Calculated properties

## Sc3HfZn4 (P4/mmm)
r2SCAN+SOC results
volume: 18.2 Å³/atom

## tetragonal CdSnAs2(101) on a monoclinic Al2O3(100) substrate
r2SCAN+rVV10 results
work of separation: 0.22 J/m²
shortest distance across: 2.70 Å
interface dipole: -0.07 eV